formula	space group	functional	calculated VBM–CBM gap [eV]
rhombohedral NaHSe	R$\bar{3}$m, no. 166	SCAN0	4.72
trigonal CaK$_{2}$Se$_{2}$	P$\bar{3}$m1, no. 164	GLLB-SC	4.78
B2AsN	P-4m2	DFT-HSE06	0.96
rhombohedral Sc$_{2}$GeS	R$\bar{3}$m, no. 166	DFT-HSE06	0.00